Computed values

[r2SCAN+rVV10] cubic perovskite potassium trifluoromagnesate: magnetic moment per formula unit = 0.00 μB
[r2SCAN+U] BeCrCl4 in P42/mcm: magnetic moment per formula unit = 0.00 μB
[r2SCAN+rVV10] CrZn₂S₄ in I4̄2m (remark: another spin order may be lower): magnetic moment per formula unit = 2.00 μB
[WC] NiPt₆Fe in P4/mmm: magnetic moment per formula unit = 4.80 μB
[PBE] Sb₂RuFeO₆ in C2/m (remark: another spin order may be lower): magnetic moment per formula unit = 5.02 μB
[PBEsol] Mn₂Ba₃Se₈ in R3̄m (remark: another spin order may be lower): magnetic moment per formula unit = 4.01 μB
[r2SCAN+rVV10] SrCuCrTe3 in Cmcm: magnetic moment per formula unit = 3.03 μB
[r2SCAN] NbRuIn2Sn3 in Cmce: magnetic moment per formula unit = 0.00 μB
[LDA (VWN)] Al₈Ni₂Co₄RhPt in I4/mmm (remark: another spin order may be lower): magnetic moment per formula unit = 1.48 μB
[r2SCANh] double perovskite WFeCa₂O₆: magnetic moment per formula unit = 0.00 μB
[HSE06] RuNaO₃ in R3̄: magnetic moment per formula unit = 0.00 μB
[PBE+U] CoMn₇Na₄O₁₆ in P2/m (remark: another spin order may be lower): magnetic moment per formula unit = 26.01 μB